crystal & symmetry & functional & remark & result \\
\hline
cubic potassium sulfide & Fm$\bar{3}$m & GGA-PBE & - & net moment 0.00 μB per formula unit \\
rhombohedral Ho$_{2}$SBr$_{2}$ & R$\bar{3}$m & rev-vdW-DF2 & 4f moments left out & net moment per formula unit 0.00 μB \\